DFT results

Crystal & Space group & System & Theory & Remark & Result \\
\hline
SrBi$_2$Al$_2$O$_7$ & R32, rhombohedral & for T = 300 K & r²SCAN & - & phonon frequency below which 50% of the heat is carried 49 1/cm \\
Fe$_3$Ni$_2$ & R-3m, rhombohedral & - & r²SCAN & - & interband contribution to ε$_2$ at 0.5 eV 39; interband contribution to ε$_2$ at 0.75 eV 21; interband contribution to ε$_2$ at 1 eV 18; interband contribution to ε$_2$ at 1.25 eV 19; interband contribution to ε$_2$ at 1.5 eV 25; interband contribution to ε$_2$ at 2 eV 19 \\
P4/nmm PrOI(001) on Fd-3m Ge(100) & - & - & r2SCAN+rVV10 with HSE06 band edges & 4f levels left out & E$_v$(film) - E$_v$(substrate) -2.05 eV; E$_c$(film) - E$_c$(substrate) 1.60 eV \\
Ge$_3$As$_4$ & Pnma, orthorhombic & - & HSE06 & - & calculated lowest direct bandgap 1.30 eV; volumetric mass density 4.10 g cm⁻³; E$_{hull}$ (compound itself excluded from the hull) 10 meV/atom \\
P63/mcm Sc5Ge3(10-10) on Pa-3 CuS2(110) & - & - & r2SCAN+rVV10 & - & work of separation 4.26 J/m^2; shortest nearest-neighbour distance across the interface 2.42 Å; ΔΦ (film relative to the substrate) -2.24 eV \\
Sc$_4$C$_3$ & I-43d, cubic & - & the study of doping limits (r2SCAN+rVV10, against HSE06's band edges) & - & E$_{CBM}$ − E$_{pin}$ for n-type doping -0.33 eV; E$_{pin}$(p-type) − E$_{VBM}$ -0.50 eV; doping limit (lesser of n-type and p-type) -0.50 eV \\
4H-barium manganite & - & - & r2SCAN+U & - & formation enthalpy -2.53 eV atom⁻¹ \\
Li2MgSiS4 & Pmn21 & - & r2SCAN+rVV10 & - & cell volume per atom 19.9 Å³/atom \\
BaSr$_3$Te$_4$ & Cmmm, orthorhombic & - & PBEsol & - & formation enthalpy -1.75 eV atom⁻¹ \\
Na$_2$MgPb & P6$_3$/mmc, hexagonal & p-type transport & r2SCAN + spin-orbit coupling & The undoped crystal's own electrons and holes change the coefficient by 10 μV/K or more up to 10²⁰ per cm³ at 300 K, up to 10²⁰ at 600 K and up to 10²⁰ at 900 K, and the second set's often at heavier doping and lower temperature too. Those values, of which some even have their sign reversed, hang on the overlap, and on giving electrons and holes the same relaxation time. r2SCAN can close a real gap. HSE06 gives these bands no gap & Seebeck coefficient (1e+18 cm⁻³ doping, 600 K) -6 μV/K; Seebeck coefficient (1e+19 cm⁻³ doping, 600 K) -4 μV/K; Seebeck coefficient (1e+20 cm⁻³ doping, 600 K) 9 μV/K; Seebeck coefficient (1e+21 cm⁻³ doping, 600 K) 39 μV/K \\
MoTe$_3$S$_8$ & R-3m, rhombohedral & - & rVV10 & - & elastic stiffness coefficient c$_{13}$ 13.63 GPa; elastic stiffness coefficient c$_{33}$ 36.27 GPa; elastic stiffness coefficient c$_{44}$ 6.47 GPa; maximum phonon frequency at Γ (simulation cell) 303.6 1/cm; highest spin magnetic moment among all atomic sites 0.282 μB; isotropic Poisson ratio (VRH) 0.293 \\
Ni3S2 & R32 & - & r²SCAN & - & closest Ni–S contact distance 2.24 Å \\